Calculated properties

compound, symmetry, system, method, remark, result
BiSnPS6, R3, "+3% biaxial strain in the (0001) plane, other dimensions held", rev-vdW-DF2, -, E_strain 15.19 meV per atom; average in-plane stress (tensile positive) 3.554 GPa
monoclinic BaBiO₃, C2/m, holes, r2SCAN + spin-orbit coupling, "The undoped crystal's own electrons and holes change the coefficient by 10 μV/K or more up to 10¹⁸ per cm³ at 300 K, up to 10²⁰ at 600 K and up to 10²⁰ at 900 K, and the second set's often at heavier doping and lower temperature too. Those values, of which some even have their sign reversed, hang on the gap, and on giving electrons and holes the same relaxation time. r2SCAN usually makes a gap too narrow. HSE06 gives these bands a gap of 0.59 eV", thermoelectric power at 300 K and a carrier density of 1e+18 cm⁻³ 386 uV/K; thermoelectric power at 300 K and a carrier density of 1e+19 cm⁻³ 433 uV/K; thermoelectric power at 300 K and a carrier density of 1e+20 cm⁻³ 240 uV/K; thermoelectric power at 300 K and a carrier density of 1e+21 cm⁻³ 65 uV/K
AgSn₂As₃, Cc, 300 K, r2SCAN+rVV10, "metallic, and in good metals electrons carry most of the heat; the lattice part leaves out scattering by electrons, so may be too high", phononic part of the thermal conductivity 3.3 W/(m K); lattice thermal conductivity without isotope scattering 3.3 W/(m K); lattice contribution to the thermal conductivity with 100 nm grains 1.7 W/(m K); phonon thermal diffusivity 2.2 mm²/s; CV per unit volume 1.45 MJ/(m³ K); heat-capacity-weighted anharmonic linewidth (% of frequency) 1.7
tetragonal TlInSe₂, -, n-type carriers, r2SCAN + spin-orbit coupling, "The undoped crystal's own electrons and holes change the coefficient by 10 μV/K or more up to 10¹⁸ per cm³ at 900 K, and the second set's often at heavier doping and lower temperature too. Those values hang on the gap, and on giving electrons and holes the same relaxation time. r2SCAN usually makes a gap too narrow. HSE06 gives these bands a gap of 0.89 eV", maximum power factor per unit relaxation time (PF/τ) for Seebeck magnitudes ≥ 100 μV/K at 300 K 3.1 ×10¹⁰ W/(m K² s); maximum power factor per unit relaxation time (PF/τ) for Seebeck magnitudes ≥ 100 μV/K at 600 K 12 ×10¹⁰ W/(m K² s)
NiSbS, Pmn21, -, r2SCAN meta-GGA, -, nickel 3d density of states at the Fermi energy per eV per nickel atom 0.68; antimony 5s density of states at the Fermi energy per eV per antimony atom 0.096; antimony 5p density of states at the Fermi energy per eV per antimony atom 0.24; sulfur 3p density of states at the Fermi energy per eV per sulfur atom 0.22
Lu₁₁Y₅O₂₄, P1, -, r2SCAN meta-GGA, -, elastic shear modulus 71.7 GPa; elastic modulus 187 GPa; Poisson ratio (ν) 0.30; crystal density 8.04 g/cm^3; bulk modulus 159 GPa; universal elastic anisotropy (AU) 0.09
ScZrCS, P6₃mc, -, r2SCAN meta-GGA, -, elastic shear modulus 113 GPa; elastic modulus 271 GPa; Poisson ratio (ν) 0.20; crystal density 4.86 g/cm^3; bulk modulus 153 GPa; universal elastic anisotropy (AU) 0.00
C₁₀H₉NO₂, P2₁, -, r2SCAN+D3(BJ), -, lowest zone-center optical phonon frequency (negative if imaginary) 36.21 cm-1
BaPt4Au8, I4/mmm, -, r2SCAN meta-GGA, -, ε2 at 3 eV excluding the intraband (Drude) term 11; ε2 at 5 eV excluding the intraband (Drude) term 5.7
Ni₂TiSn, Fm3̄m, -, r2SCAN meta-GGA, -, nickel 3d density of states at the Fermi energy per eV per nickel atom 0.53; titanium 3d density of states at the Fermi energy per eV per titanium atom 0.91; tin 5s density of states at the Fermi energy per eV per tin atom 0.014; tin 5p density of states at the Fermi energy per eV per tin atom 0.20
ScInNb₂O₈, P2, "m/n superlattice, m = 1, n = 1", HSE06 hybrid DFT, -, In–neighbour distance averaged over the 4 closest atoms 2.099 Å; Sc–neighbour distance averaged over the 4 closest atoms 2.041 Å
C₁₃H₁₃NOS, Pc, -, r2SCAN+rVV10, -, average Bader volume per C atom 10.3 Å^3; average Bader volume per H atom 5.7 Å^3; average Bader volume per O atom 16.7 Å^3; average Bader volume per N atom 15.4 Å^3; average Bader volume per S atom 27.3 Å^3